First-principles data

Crystal & Symmetry & System & Functional & Result \\
\hline
hafnium titanate (HfTiO$_4$) & P2$_1$2$_1$2 & Cu at an interstitial site & the study of a defect (r²SCAN, against HSE06's band edges, with one trapped carrier's self-interaction removed) & defect formation energy E$_f$ (E$_F$ at midgap, most favorable chemical potentials) 0.52 eV; formation energy of the interstitial with the Fermi level at midgap, referenced to the pure element 0.52 eV \\
calcium tin oxide Ca$_6$Sn$_2$O & Fm$\bar{3}$m & Zn at an interstitial site & the study of a defect (r²SCAN, against HSE06's band edges) & defect formation energy E$_f$ (E$_F$ at midgap, most favorable chemical potentials) 2.41 eV; formation energy of the interstitial with the Fermi level at midgap, referenced to the pure element 1.90 eV \\
magnesium cadmium sulfide MgCd$_3$S$_4$ & P$\bar{4}$3m & Tl dopant on a Mg site & the study of a defect (r²SCAN+rVV10, against HSE06's band edges, with one trapped carrier's self-interaction removed) & defect formation energy E$_f$ (E$_F$ at midgap, most favorable chemical potentials) 0.10 eV \\